Computed values

DFT (r2SCAN) predicts that Ti2FeNiPt2Al2 (P-4m2, no. 115) has a magnetic moment of 0.0 μB per atom.

optB88-vdW gives a neutral boron vacancy in CsBC4N4 (C2/c, no. 15) (40-atom supercell) a net spin moment of the cell of 1 μB and a largest spin moment on one atom of 0.171 μB.

hybrid DFT (HSE06) predicts that a carbon atom occupying an oxygen lattice site paired with fluorine in an interstitial position in m-hafnium oxide (remark: the host may rearrange around C_O–F_i(-1); C_O–F_i can rearrange into a lower defect) has a metastable transition level above valence band (-1/-2) of 4.37 eV and a metastable transition level below conduction band (-1/-2) of 1.32 eV.

isotropic Eliashberg theory in r2SCAN gives Zr2Mo2SiC3 (P6_3/mmc, no. 194) a superconducting temperature by isotropic Eliashberg theory in r2SCAN of 18.7 K.

r2SCAN+rVV10 gives BaSnBi (Cmcm, no. 63) a field gradient Vzz (Ba) of -0.42 ×10²¹ V/m², a field gradient's asymmetry (Ba) of 0.58, a quadrupole coupling size (Ba) of 2.39 MHz, a highest NQR line (Ba) of 1.26 MHz, a field gradient Vzz (Sn) of -22.9 ×10²¹ V/m² and a field gradient's asymmetry (Sn) of 0.18.

DFT (LDA) predicts that Mg2ZnCdTe4 (Pm) has an electron effective mass of 0.12 electron masses.

DFT (PBEsol) gives Ti2PtPd (P4/mmm, no. 123) a lattice constant a of 3.945 Å, a lattice constant c of 3.841 Å, a density of 11.03 g/cm³ and a mean distance to the nearest neighbour of 2.753 Å.

DFT (r2SCAN) gives TiRhSi (Pnma, no. 62) a unscreened plasma energy of free electrons of 2.67 eV, a least unscreened plasma energy over polarisations of 2.25 eV, a lowest plasmon of 20.05 eV, a sunlight absorbed by an opaque piece of 45 %, a daylight through a 10 nm film of 20 % and a width of hyperbolic range of 0.00 eV.